[DFT-PBEsol] RbAg2TlSe2 (C2/m): energy relative to the P-3m1 ordering with 25% unlike pairs = 13.48 meV per atom